1. orthorhombic CsTm₂Cu₃Se₅ (No. 63): r2SCAN (remark: 4f levels left out) formation energy relative to the convex hull 8 meV/atom, density 6.87 g/cm3
2. orthorhombic Pd₂Te₃ (No. 59): r2SCAN+rVV10 formation energy relative to the convex hull 93 meV/atom, cohesive energy per atom 3.55 eV atom⁻¹, density 6.92 g/cm3, formation energy with SOC -0.258 eV atom⁻¹
3. tetragonal Mg₁₄NiCoO₁₆ (No. 123): r2SCAN+U formation energy relative to the convex hull 1 meV/atom, density 3.98 g/cm3
4. monoclinic MnOF (No. 12): r2SCAN+U formation energy relative to the convex hull 11 meV/atom, density 4.46 g/cm3
5. hexagonal CaGdAgF₆ (No. 174): r2SCAN formation energy relative to the convex hull 0.0 meV/atom, cohesive energy per atom 5.23 eV atom⁻¹, density 6.01 g/cm3
6. TlHg3Sb2Br3 (Pbcm): r2SCAN+rVV10 formation energy relative to the convex hull 0.0 meV/atom, cohesive energy per atom 2.08 eV atom⁻¹, density 7.46 g/cm3, formation energy with SOC -0.441 eV atom⁻¹
7. triclinic C₁₆H₂₀N₆O₈Zn (No. 2): r2SCAN+rVV10 formation energy relative to the convex hull 169 meV/atom, cohesive energy per atom 4.81 eV atom⁻¹, density 1.91 g/cm3
8. monoclinic C₁₄H₆S₄ (No. 15): r2SCAN+rVV10 formation energy relative to the convex hull 196 meV/atom, cohesive energy per atom 5.48 eV atom⁻¹, density 1.73 g/cm3
9. rhombohedral Ra₃MnPaS₆ (No. 167): r2SCAN+rVV10 formation energy relative to the convex hull 0.0 meV/atom, cohesive energy per atom 5.13 eV atom⁻¹, density 6.32 g/cm3, formation energy with SOC -2.049 eV atom⁻¹
10. usovite-type Ba₂CaMnV₂F₁₄: r2SCAN+U formation energy relative to the convex hull 0.0 meV/atom, density 4.41 g/cm3
11. tetragonal Li₂AgPO₄ (No. 121): r2SCAN formation energy relative to the convex hull 22 meV/atom, cohesive energy per atom 4.71 eV atom⁻¹, density 4.17 g/cm3
12. triclinic Cu₂NiBr₈ (No. 2): r2SCAN+U+rVV10 formation energy relative to the convex hull 74 meV/atom, density 4.69 g/cm3
13. C14H10N2NiO4S4 (P-1): r2SCAN+rVV10 formation energy relative to the convex hull 225 meV/atom, cohesive energy per atom 5.08 eV atom⁻¹, density 1.98 g/cm3
14. tetragonal LiPaAsN (No. 129): r2SCAN formation energy relative to the convex hull 0.0 meV/atom, cohesive energy per atom 5.42 eV atom⁻¹, density 8.18 g/cm3, formation energy with SOC -1.531 eV atom⁻¹
15. KIn2PuI6 (R3): r2SCAN+U formation energy relative to the convex hull 29 meV/atom, density 4.42 g/cm3
16. NaCl-type lithium hydride: r2SCAN formation energy relative to the convex hull 0.0 meV/atom, cohesive energy per atom 2.42 eV atom⁻¹, density 0.82 g/cm3; vs lab value: cohesive energy = 467.56 kJ/mol (298 K), density = 0.77 g/cm³ (rock-salt)
17. monoclinic disodium hexachloropalladate (No. 14): r2SCAN formation energy relative to the convex hull 0.0 meV/atom, cohesive energy per atom 2.82 eV atom⁻¹, density 2.91 g/cm3
18. Rb2ScGaBr6 (R-3): r2SCAN+rVV10 formation energy relative to the convex hull 60 meV/atom, cohesive energy per atom 3.48 eV atom⁻¹, density 3.79 g/cm3
19. tetragonal Rb₂Pu₂O₅ (No. 123): r2SCAN+U formation energy relative to the convex hull 122 meV/atom, density 7.23 g/cm3
20. orthorhombic RbNaCe₂S₄ (No. 74): r2SCAN+rVV10 formation energy relative to the convex hull 43 meV/atom, cohesive energy per atom 4.93 eV atom⁻¹, density 3.92 g/cm3
21. CsNa2TcO4 (I-42m): r2SCAN formation energy relative to the convex hull 50 meV/atom, cohesive energy per atom 4.28 eV atom⁻¹, density 4.01 g/cm3
22. cubic Fr₄Br₃Cl (No. 221): r2SCAN+rVV10 formation energy relative to the convex hull 59 meV/atom, density 4.98 g/cm3, formation energy with SOC -2.002 eV atom⁻¹
23. rhombohedral LiBi₂InO₆ (No. 146): r2SCAN formation energy relative to the convex hull 69 meV/atom, cohesive energy per atom 3.95 eV atom⁻¹, density 7.83 g/cm3, formation energy with SOC -1.297 eV atom⁻¹
24. Ba2MnNbO6 (C2/c): r2SCAN+U formation energy relative to the convex hull 2 meV/atom, density 6.40 g/cm3